Simulation summary

Pd<sub>3</sub>Ca<sub>2</sub>O<sub>8</sub> (space group C2/m, monoclinic) by r2SCAN -> volume of the unit cell (Z = 2) 331.0 Å³, volume per atom 12.73 Å³
BiSrO<sub>3</sub> (space group P2<sub>1</sub>/c, monoclinic) by HSE06 -> volume of the unit cell (20 atoms) 307.2 Å³, volume per atom 15.36 Å³
ordered Mg<sub>0.5</sub>Cd<sub>0.5</sub>S (space group P1, triclinic) by PBEsol -> volume of the unit cell 183.5 Å³, number of atoms in the cell 8
TiCo2Be (space group Fm-3m) by PBEsol -> volume of the unit cell 169.2 Å³, number of formula units Z 4
PdAsP (space group P2<sub>1</sub>3, cubic) by r2SCAN -> volume of the unit cell 203.8 Å³, number of formula units Z 4
CuFeCrO4 (space group P4122) by r²SCAN+U -> volume of the unit cell (28 atoms) 290.6 Å³
Na<sub>4</sub>Rb<sub>3</sub>KTe<sub>4</sub> (space group P-43m, cubic) by PBEsol -> volume of the unit cell (12 atoms) 489.9 Å³
tetragonal ZrH<sub>2</sub> by r2SCAN -> volume of the unit cell (6 atoms) 54.96 Å³, volume per atom 9.160 Å³